[VASP (PBEsol)] Cu2O, doped with 10^16 cm⁻³ Ca, grown at 875 °C with anion share 0.95 and 10^0 bar of hydrogen, annealed at 875 °C (remark: hydrogen from H2 or its compound with the anion, whichever gives it the lower chemical potential; in holes, at the solubility limit): doping limit in cm⁻³ (log10) = 20.61